compound; symmetry; system; theory; Seebeck coefficient without doping at 300 K [μV/K]
K₂CdSn; Cmcm, No. 63; temperature: 300; a constant relaxation time in r2SCAN; -122